Computed values

Re2CuAgO8 (space group C2/m, No. 12)
functional: r2SCAN+rVV10
mean Bader charge on silver atoms: 0.72 e
mean Bader charge on copper atoms: 1.07 e
mean Bader charge on rhenium atoms: 2.87 e
mean Bader charge on oxygen atoms: -0.94 e

Co3NiO8 (space group R-3m, No. 166)
functional: r2SCAN+U+rVV10
mean Bader charge on nickel atoms: 1.55 e
mean Bader charge on cobalt atoms: 1.69 e
mean Bader charge on oxygen atoms: -0.83 e

NbSc5N6 (space group C2/m, No. 12)
functional: DFT-r2SCAN
mean Bader charge on scandium atoms: 1.82 e
mean Bader charge on niobium atoms: 2.14 e
mean Bader charge on nitrogen atoms: -1.87 e

AlAsTe (space group Pca21, No. 29)
functional: DFT-r2SCAN
mean Bader charge on aluminum atoms: 1.96 e
mean Bader charge on arsenic atoms: -1.23 e
mean Bader charge on tellurium atoms: -0.73 e